First-principles data

formula & system & theory & class margin from G₀W₀ quasiparticle energies [eV] & E_inv (G0W0, negative for inverted bands) [eV] \\
\hline
TiP-type ZrAs & start: HSE06 & G0W0@HSE06 with spin-orbit coupling & 0.03 & -2.16 \\